| compound | space group | functional | remark | result |
|---|---|---|---|---|
| ordered PbS₀.₅Se₀.₂₅Te₀.₂₅ | Pm | r²SCAN+rVV10 | - | cell volume V 233.8 Å³; number of atoms in the cell 8; volume per atom 29.23 Å³ |
| Al₅Ni₂ | R-3m | EAM (force field) | - | cell volume V (hexagonal axes, Z = 3) 290.6 Å³ |
| MnNi₃Sc₂ | Cmmm | DFT-PBEsol | - | cell volume V 167.3 Å³; number of atoms in the cell 12 |
| ordered W₀.₅Mo₀.₅O₃ | Amm2 | vdW-DF2 | - | cell volume V 239.4 Å³; number of atoms in the cell 16 |
| Au₃V₂Zn | P4/mmm | PET-OMat-S (machine-learned potential) | not the ground state | cell volume V (6 atoms) 95.99 Å³ |
| Li₂S₄SnSr | I-42m | DFT-PBE | - | cell volume V (16 atoms) 364.1 Å³ |
| Cr₅Mn | C2/m | MEAM (force field) | - | cell volume V 144.8 Å³; number of formula units Z 2 |
| t-hafnium oxide | - | LAK | - | cell volume V 67.59 Å³; number of atoms in the cell 6 |
| F₃ORbV | P4mm | r²SCAN+rVV10 | - | cell volume V (Z = 1) 94.20 Å³; volume per atom 15.70 Å³ |
| Cu₂LiNaO₄ | Cm | DFT (r2SCAN) | - | cell volume V 178.9 Å³; number of formula units Z 2; volume per atom 11.18 Å³ |
| InGaSeTe | P-6m2 | PET-OMat-S+D3(BJ) (machine-learned potential) | - | cell volume V (8 atoms) 237.7 Å³; volume per atom 29.71 Å³ |
| CNRb | Pmmn | DFT (LDA) | - | cell volume V (Z = 2) 141.4 Å³ |
| Ba₂H₃La₂O₉Ti₄ | P6₃/mmc | DFT (r2SCAN) | - | cell volume V 506.4 Å³; number of atoms in the cell 40 |
| BaIPPb | Pmm2 | PBEsol+D3(BJ) | - | cell volume V (Z = 1) 177.8 Å³; volume per atom 44.45 Å³ |
| As₂PSc₆Se₃ | C2/m | PET-MAD-S 1.6 (machine-learned potential) | - | cell volume V 482.8 Å³; number of formula units Z 2; volume per atom 20.12 Å³ |
| As₂Se₂TiZr | C2/m | DFT-PBEsol | - | cell volume V 448.1 Å³; number of formula units Z 4 |
| BIn₅N₆ | R3 | r²SCAN+rVV10 | - | cell volume V (hexagonal axes) 480.6 Å³; number of atoms in the cell 36 |
| Ta2PdAuAl2 | C2/m | DFT (r2SCAN) | - | cell volume V (12 atoms) 190.1 Å³ |
| B₂RuTc₄ | C2/c | DFT (r2SCAN) | - | cell volume V (28 atoms) 330.1 Å³ |
| BeHgZn2S4 | R3m | DFT (r2SCAN) | - | cell volume V (hexagonal axes) 471.8 Å³; number of formula units Z 3 |
| Ca₂CdSb₂ | Pnma | DFT (r2SCAN) | - | cell volume V 599.7 Å³; number of atoms in the cell 20 |
| Mo₂P (dimolybdenum phosphide) | I4/mcm | DFT-PBEsol | - | cell volume V (12 atoms) 165.6 Å³ |
| Pb₃SSe₂ | P-3m1 | DFT-PBEsol | - | cell volume V 164.8 Å³; number of formula units Z 1 |
| Ti2AuO | Cmcm | DFT (r2SCAN) | - | cell volume V (16 atoms) 212.8 Å³ |
| La₃Ru₂Sn₃ | C2/m | DFT (r2SCAN) | - | cell volume V 417.0 Å³; number of formula units Z 2 |
| CsIrS2 | P63/mmc | DFT (r2SCAN) | - | cell volume V 178.9 Å³; number of formula units Z 2; volume per atom 22.36 Å³ |
| GaAlO3 | R-3 | DFT (r2SCAN) | - | cell volume V (hexagonal axes, 30 atoms) 271.8 Å³ |
| Ir₂MgSn₂ | P-3m1 | DFT (r2SCAN) | - | cell volume V (5 atoms) 94.00 Å³ |
| LaRu | Pm-3m | DFT (r2SCAN) | - | cell volume V (2 atoms) 44.70 Å³ |
| As₂Co₂TiV | P-4m2 | MS0 | - | cell volume V (Z = 1) 84.46 Å³ |
| Ni₅Pd | Cmmm | DFT (r2SCAN) | - | cell volume V (Z = 2) 136.0 Å³ |
| GeN₈Si₄Zr | I-4 | DFT-PBE | - | cell volume V (28 atoms) 307.6 Å³; volume per atom 10.99 Å³ |